DFT results

* LaNi2P2 (I4/mmm, No. 139): r2SCAN resistivity times mean free path along worst axis 12.3 ×10⁻¹⁶ Ω m²